Calculated properties

We ran DFT (r2SCAN) on Ti6WRh5 in Cmmm, no. 65 and found that its optical reflectivity R at 450 nm is 54 %, its optical reflectivity R at 550 nm is 58 %, its optical reflectivity R at 633 nm is 58 % and its optical reflectivity R at 650 nm is 57 %.